Simulation summary

TaW$_7$ (space group P4/mmm, no. 123) by EAM (force field) => G$_H$ 144.9 GPa, Hill Young's modulus E$_H$ 373.4 GPa, second-order elastic constant C$_{11}$ 491.6 GPa, second-order elastic constant C$_{12}$ 190.4 GPa, second-order elastic constant C$_{13}$ 202.8 GPa, second-order elastic constant C$_{33}$ 473.3 GPa
Hg3 S1 Se1 Te1 (space group Imm2, No. 44) by PBEsol => G$_H$ 13.55 GPa, Hill Young's modulus E$_H$ 37.30 GPa, isotropic Poisson ratio (VRH) 0.376, longitudinal sound velocity v$_l$ (polycrystalline) 2.938 km s⁻¹, isotropic aggregate V$_S$ 1.309 km s⁻¹, Debye temperature from elastic wave velocities 142.5 K
MgV$_3$N (space group Pm-3m, no. 221) by PET-OMat-S (machine-learned potential) => G$_H$ 40.50 GPa, Hill Young's modulus E$_H$ 112.3 GPa, second-order elastic constant C$_{11}$ 220.0 GPa, second-order elastic constant C$_{12}$ 138.1 GPa, second-order elastic constant C$_{44}$ 40.20 GPa, isotropic Poisson ratio (VRH) 0.387
Ir$_7$Pb (space group Fm-3m, no. 225) by r²SCAN => G$_H$ 168.9 GPa, Hill Young's modulus E$_H$ 429.6 GPa, second-order elastic constant C$_{11}$ 484.6 GPa, second-order elastic constant C$_{12}$ 227.9 GPa, second-order elastic constant C$_{44}$ 203.0 GPa, isotropic Poisson ratio (VRH) 0.272